r²SCAN predicts that NiC in Cmcm, no. 63 has a unit cell volume of 65.19 Å³, a number of formula units Z of 4 and a volume per atom of 8.149 Å³.

WC predicts that MgCd₂Te₃ in P3̄m1, no. 164 has a unit cell volume (6 atoms) of 159.7 Å³ and a volume per atom of 26.61 Å³.

GGA-PBEsol gives MgHfPd₂ in Fm3̄m, no. 225 a unit cell volume of 266.2 Å³ and a number of atoms in the cell of 16.

HISS gives ScPt₂In in Cmcm, no. 63 a unit cell volume (16 atoms) of 276.9 Å³.

HSE predicts that ZnMg₅Se₄Te₂ in P3m1, no. 156 has a unit cell volume of 335.8 Å³ and a number of atoms in the cell of 12.

r²SCAN predicts that Ni₄Al₅ in P1̄, no. 2 has a unit cell volume of 110.9 Å³ and a number of atoms in the cell of 9.

GGA-PBEsol predicts that MgCdS₂ in P3m1, no. 156 has a unit cell volume of 94.65 Å³, a number of formula units Z of 1 and a volume per atom of 23.66 Å³.

revTPSS gives CaAg4Al in Cmmm a unit cell volume (Z = 2) of 235.3 Å³.

r²SCAN predicts that AlRh2O6 in P42/mnm has a unit cell volume of 177.7 Å³, a number of formula units Z of 2 and a volume per atom of 9.870 Å³.

r2SCANh predicts that orthorhombic FeSi₂ has a unit cell volume (Z = 16) of 579.4 Å³.

PBE+D3(BJ) predicts that Bi₃SbTe₆ in Cm, no. 8 has a unit cell volume of 658.3 Å³, a number of formula units Z of 2 and a volume per atom of 32.92 Å³.

MACE-MPA-0 (machine-learned potential) gives Mg2Cd2ZnSe5 in R3m a unit cell volume (hexagonal axes) of 650.9 Å³, a number of formula units Z of 3 and a volume per atom of 21.70 Å³.

GGA-PBEsol gives In₄Al₃P₂Sb₅ in R3m, no. 160 a unit cell volume (hexagonal axes, Z = 3) of 1239 Å³ and a volume per atom of 29.50 Å³.

r²SCAN gives NaNbO3 in Fd-3m a unit cell volume of 1127 Å³ and a number of formula units Z of 16.

GGA-PBEsol gives HfZr₃N₄ in Pm3̄m, no. 221 a unit cell volume of 93.50 Å³ and a number of formula units Z of 1.

r2SCAN+rVV10 predicts that fergusonite LaNbO₄ has a unit cell volume of 330.5 Å³ and a number of formula units Z of 4.

vdW-DF-cx gives rock-salt HfN in Fm3̄m, no. 225 a unit cell volume of 91.76 Å³ and a number of atoms in the cell of 8.

MACE-MPA-0 (machine-learned potential) gives La₃GaO in P4/mmm, no. 123 (remark: doubtful: it relaxed to a cell whose proportions differ from the given one's by over 8%) a unit cell volume of 121.6 Å³ and a number of atoms in the cell of 5.

HSE predicts that HfTi3Zn4 in I4/mmm has a unit cell volume of 258.8 Å³, a number of atoms in the cell of 16 and a volume per atom of 16.17 Å³.

r2SCAN+rVV10 predicts that MoTeSe in P3̄m1, no. 164 has a unit cell volume of 138.5 Å³ and a number of formula units Z of 2.

GGA-PBEsol gives ThOs₂Be₂ in I4/mmm, no. 139 a unit cell volume (10 atoms) of 155.2 Å³ and a volume per atom of 15.52 Å³.

GFN1-xTB (tight binding) gives ordered MoS₀.₅Se₁.₅ in Pmn2₁, no. 31 (remark: doubtful: it relaxed to a cell whose proportions differ from the given one's by over 8%) a unit cell volume (12 atoms) of 235.5 Å³.

r²SCAN gives Mg3PbSe4 in Pmmm a unit cell volume (8 atoms) of 184.6 Å³.

r²SCAN gives NaAu₂Tl in Pmma, no. 51 a unit cell volume (8 atoms) of 185.3 Å³.

HSE gives VGeBi in I4mm, no. 107 a unit cell volume of 113.9 Å³ and a number of atoms in the cell of 6.

PET-OMAD-S (machine-learned potential) predicts that Rb₂SbCl₆ in Fm3̄m, no. 225 has a unit cell volume of 1035 Å³ and a number of atoms in the cell of 36.

r2SCAN+rVV10 predicts that KBaVO₄ in Pnma, no. 62 has a unit cell volume (28 atoms) of 465.6 Å³.

GGA-PBE gives ZrTa2V6 in P-3m1 a unit cell volume of 281.0 Å³ and a number of formula units Z of 2.

r2SCAN+rVV10 gives HgAu₂SiTe₄ in I4̄2m, no. 121 a unit cell volume (16 atoms) of 486.4 Å³.

HSE predicts that Ti2Mg in I4/mmm has a unit cell volume (Z = 2) of 112.6 Å³.

r²SCAN gives Gd₂UO₃N₂ in R3̄m, no. 166 a unit cell volume (hexagonal axes) of 322.8 Å³ and a number of formula units Z of 3.

r²SCAN gives Rb2LiLaH6 in Fm-3m a unit cell volume (40 atoms) of 732.0 Å³.